BaAuSF (Cmme), interstitial H, in the growth that favours it most by r²SCAN with HSE06 band edges => formation energy with Fermi level at valence band top (charge +1) 0.87 eV, formation energy with Fermi level at valence band top (charge 0) 2.23 eV, formation energy with Fermi level at valence band top (charge -1) 3.63 eV
orthorhombic GeSe, Al incorporated on the Ge sublattice (Al_Ge), growth conditions giving the lowest defect formation energy by r²SCAN+rVV10 with HSE06 band edges => formation energy with Fermi level at valence band top (charge +1) 1.09 eV, formation energy with Fermi level at valence band top (charge 0) 1.56 eV, formation energy with Fermi level at valence band top (charge -1) 2.43 eV
apatite-type Sr5V3O12F, Cl incorporated on the O sublattice (Cl_O), 12i site at (0.09, 0.34, 0.57), under the growth conditions most favorable for the defect by r²SCAN with HSE06 band edges (remark: further charges may be stable) => formation energy with Fermi level at valence band top (charge +1) -1.51 eV, formation energy with Fermi level at valence band top (charge 0) 2.14 eV
Sr3Mg2Cu2As4 (P-3m1, No. 164), Sr-on-Mg antisite defect (Sr_Mg), growth conditions giving the lowest defect formation energy by r²SCAN with HSE06 band edges => formation energy with Fermi level at valence band top (charge 0) 1.39 eV
karrooite (MgTi2O5) (Cmcm), Ni on Mg's site, in the growth that favours it most by r²SCAN with HSE06 band edges => formation energy with Fermi level at valence band top (charge +3) -2.82 eV, formation energy with Fermi level at valence band top (charge +2) -2.38 eV, formation energy with Fermi level at valence band top (charge +1) -1.37 eV, formation energy with Fermi level at valence band top (charge -2) 9.34 eV
Hg2GeSiAs4 (I-4, No. 82), Li incorporated on the Hg sublattice (Li_Hg), 2c position, (x, y, z) = (0, 0.5, 0.25), growth chemical potentials minimizing the defect's E_form by r²SCAN+rVV10 with HSE06 band edges => formation energy with Fermi level at valence band top (charge 0) 0.12 eV, formation energy with Fermi level at valence band top (charge -1) 0.16 eV
CaF2 (Fm-3m, No. 225), Li incorporated on the Ca sublattice (Li_Ca), growth conditions giving the lowest defect formation energy by r²SCAN with HSE06 band edges => formation energy with Fermi level at valence band top (charge +2) 2.44 eV, formation energy with Fermi level at valence band top (charge +1) 1.99 eV, formation energy with Fermi level at valence band top (charge 0) 2.48 eV, formation energy with Fermi level at valence band top (charge -1) 3.96 eV
Ga2TeS2 (Cc, No. 9), Te-on-Ga antisite defect (Te_Ga), Wyckoff site 4a, (x, y, z) = (0, 0.07, 0), atomic chemical potentials minimizing the defect formation energy by r²SCAN+rVV10 with HSE06 band edges => formation energy with Fermi level at valence band top (charge +3) 1.20 eV, formation energy with Fermi level at valence band top (charge +1) 1.24 eV, formation energy with Fermi level at valence band top (charge 0) 2.41 eV, formation energy with Fermi level at valence band top (charge -1) 3.70 eV, formation energy with Fermi level at valence band top (charge -2) 5.71 eV
zinc-blende GeSi (F-43m), La on Si's site, in the growth that favours it most by r²SCAN with HSE06 band edges => formation energy with Fermi level at valence band top (charge 0) 3.94 eV, formation energy with Fermi level at valence band top (charge -1) 4.63 eV, formation energy with Fermi level at valence band top (charge -2) 6.20 eV
orthorhombic SiAs2 (Pbam, No. 55), Se incorporated on the As sublattice (Se_As), Wyckoff position 4h (0.05, 0.89, 0.5), at the chemical potential limit most favourable to the defect by r²SCAN+rVV10 with HSE06 band edges (remark: further charges may be stable) => formation energy with Fermi level at valence band top (charge +1) 0.16 eV, formation energy with Fermi level at valence band top (charge -1) 3.02 eV
Ag2GaAlTe4 (I-4), Te vacancy, in the growth that favours it most by r²SCAN+rVV10 with HSE06 band edges => formation energy with Fermi level at valence band top (charge +2) 1.86 eV, formation energy with Fermi level at valence band top (charge +1) 2.56 eV, formation energy with Fermi level at valence band top (charge 0) 2.44 eV, formation energy with Fermi level at valence band top (charge -1) 2.99 eV, formation energy with Fermi level at valence band top (charge -2) 4.12 eV, formation energy with Fermi level at valence band top (charge -3) 6.04 eV
Sr4RhTaO8 (Cmmm, No. 65), interstitial H atom (H_i), growth conditions giving the lowest defect formation energy by r²SCAN with HSE06 band edges (remark: further charges may be stable) => formation energy with Fermi level at valence band top (charge +1) -0.43 eV, formation energy with Fermi level at valence band top (charge 0) 2.02 eV, formation energy with Fermi level at valence band top (charge -1) 4.43 eV